| Compound | Symmetry | Theory | Acoustic phonon contribution to electron resistivity (to the nearest 5%) [%] | τm (electrons) [fs] | Electron mobility μe along the most favorable axis, from full electron–phonon matrix elements [cm²/(V s)] | Absolute value of the Seebeck coefficient S at n = 10¹⁸ cm⁻³ (n-type, same model) [μV/K] | n-type density-of-states effective mass from HSE06 bands [m_0] | ab-plane electron mobility μe for tetragonal, trigonal or hexagonal symmetry [cm²/(V s)] |
|---|---|---|---|---|---|---|---|---|
| Cu2GaAlO4 | P-3m1 | PBEsol, with HSE06's band energies | 10 | 67 | 260 | 360 | 0.56 | 180 |